| Crystal | Symmetry | Functional | Remark | Result |
|---|---|---|---|---|
| NaCl-type barium monosulfide | - | HSE06 | - | unit cell volume 263.3 Å³; number of formula units Z 4 |
| P2-sodium cobalt oxide | P6₃/mmc | r2SCAN+U | - | unit cell volume (Z = 2) 74.80 Å³; volume per atom 9.350 Å³ |
| V₈AlGe₂ | C2/m | CHGNet 0.3.0 (machine-learned potential) | - | unit cell volume (22 atoms) 303.1 Å³ |
| CsCl-type LiAg | Pm-3m | revPBE+D3(BJ) | - | unit cell volume 27.79 Å³; number of atoms in the cell 2 |
| Ta₇Pd₆ | R3̄m | EAM (force field) | - | unit cell volume (hexagonal axes) 679.7 Å³; number of formula units Z 3; volume per atom 17.43 Å³ |
| RbLiPuCl₆ | P3̄1c | r2SCAN+rVV10 | - | unit cell volume (18 atoms) 552.1 Å³ |
| CuPbAlAs₂ | Pmmm | r²SCAN | - | unit cell volume (Z = 1) 129.1 Å³; volume per atom 25.81 Å³ |
| La₄PdZnO₈ | C2/m | GGA-PBE | - | unit cell volume 436.7 Å³; number of atoms in the cell 28 |
| GdO₂ | C2/m | r²SCAN | - | unit cell volume (12 atoms) 161.4 Å³ |
| NbPtSSe₃ | P3m1 | rVV10 | - | unit cell volume 133.5 Å³; number of atoms in the cell 6 |
| NpC6 | P4/mmm | GGA-PBEsol | not the ground state | unit cell volume 62.55 Å³; number of atoms in the cell 7; volume per atom 8.935 Å³ |
| zeta-phase Ta₄C₃ | - | GGA-PBE | - | unit cell volume (hexagonal axes, 21 atoms) 260.4 Å³; volume per atom 12.40 Å³ |
| Ti2Pt2InSb | I-42d | MACE-MPA-0 (machine-learned potential) | - | unit cell volume 483.1 Å³; number of atoms in the cell 24 |
| tungsten(IV) telluride (WTe₂) | R3m | LDA | - | unit cell volume (hexagonal axes) 217.3 Å³; number of atoms in the cell 9; volume per atom 24.14 Å³ |
| CuHfN₂ | I4₁/amd | r²SCAN | - | unit cell volume 182.7 Å³; number of formula units Z 4 |
| BaNbO₂N | Pmc2₁ | r2SCANh | - | unit cell volume 143.6 Å³; number of atoms in the cell 10 |
| HfZr₂GeO₈ | Pmm2 | SevenNet-0 (machine-learned potential) | - | unit cell volume (Z = 1) 135.3 Å³; volume per atom 11.28 Å³ |
| CsRbO | F4̄3m | r2SCAN+rVV10 | - | unit cell volume (Z = 16) 1519 Å³; volume per atom 31.65 Å³ |
| rock salt lead monotelluride | Fm3̄m | LDA | - | unit cell volume (Z = 4) 256.5 Å³ |
| CaCoNiBi₂ | I4̄m2 | MACE-MPA-0 (machine-learned potential) | doubtful: it relaxed to a cell whose proportions differ from the given one's by over 8% | unit cell volume (10 atoms) 222.6 Å³ |
| TaVCrC₂ | R3m | GGA-PBEsol | - | unit cell volume (hexagonal axes, 15 atoms) 157.0 Å³ |
| RhAl₂ | P4/mmm | PET-MAD-S 1.6 (machine-learned potential) | - | unit cell volume (Z = 1) 49.80 Å³ |
| PdPtTe₁₀ | P1̄ | BEEF-vdW | - | unit cell volume (Z = 1) 365.8 Å³ |
| Ti₂GeSi₃ | C2 | SevenNet-0 (machine-learned potential) | - | unit cell volume 176.2 Å³; number of formula units Z 2 |